DFT results

* ScAuZnAl (F-43m): PBEsol+SOC conventional cell volume 263.9 Å³, number of atoms in the cell 16, volume per atom 16.50 Å³
* W2SiGe3 (C2): MACE-MPA-0 (machine-learned potential) conventional cell volume 176.5 Å³, number of atoms in the cell 12
* SiP (R3m): HSE06+D3(BJ) conventional cell volume (hexagonal axes, 12 atoms) 230.5 Å³
* zinc-blende CdSe (F-43m): vdW-DF-cx conventional cell volume 226.1 Å³, number of formula units Z 4, volume per atom 28.26 Å³
* Ba2Zn6Si3 (P-62m): r²SCAN conventional cell volume (Z = 1) 228.4 Å³
* SrPbSn2O6 (Imm2): HSE conventional cell volume (Z = 2) 267.4 Å³
* CuAuSn (I4mm): HISS conventional cell volume 107.6 Å³, number of atoms in the cell 6
* CaSc2ZrO6 (R3): r²SCAN+D3(BJ) conventional cell volume (hexagonal axes) 371.6 Å³, number of formula units Z 3
* Se5S (C2): MACE-MPA-0+D3(BJ) (machine-learned potential) (remark: doubtful: it relaxed to a cell whose proportions differ from the given one's by over 8%) conventional cell volume (12 atoms) 339.1 Å³, volume per atom 28.26 Å³
* Ge3Si3N8 (R-3m): rev-vdW-DF2 conventional cell volume (hexagonal axes) 386.2 Å³, number of formula units Z 3, volume per atom 9.195 Å³
* U2RuIr5 (P4/mmm): r²SCAN conventional cell volume (Z = 1) 129.4 Å³
* NiCuAl2 (R3m): GGA-PBEsol conventional cell volume (hexagonal axes) 156.9 Å³, number of atoms in the cell 12
* CuSiF6 (P-1): GGA-PBEsol conventional cell volume 88.75 Å³, number of atoms in the cell 8, volume per atom 11.09 Å³
* Sn2GeSi7 (Imm2): DFT-LDA conventional cell volume (20 atoms) 442.1 Å³, volume per atom 22.10 Å³
* IrSn2 (Fm-3m): PBE+D3 conventional cell volume 258.0 Å³, number of formula units Z 4
* InTaAs2Cl2 (Pm): optB88-vdW conventional cell volume (Z = 1) 161.0 Å³
* TlGaO2 (Ima2): GGA-PBEsol conventional cell volume (16 atoms) 247.7 Å³
* NaCl-type KH: GGA-PBEsol conventional cell volume 173.2 Å³, number of formula units Z 4
* Nb4Ru2CoCu (Amm2): PET-OMat-S (machine-learned potential) conventional cell volume (16 atoms) 248.0 Å³
* TiWB2 (Amm2): r²SCAN conventional cell volume (8 atoms) 82.13 Å³
* CaCdLaAg (P4mm): r²SCAN conventional cell volume 110.9 Å³, number of formula units Z 1
* KAgSO4 (I-4): MACE-MPA-0 (machine-learned potential) conventional cell volume (14 atoms) 280.0 Å³, volume per atom 20.00 Å³
* WMoS4 (Pmma): r²SCAN+rVV10 conventional cell volume 217.3 Å³, number of atoms in the cell 12, volume per atom 18.11 Å³
* CuSeS3 (P212121): r²SCAN+rVV10 conventional cell volume (80 atoms) 1672 Å³, volume per atom 20.90 Å³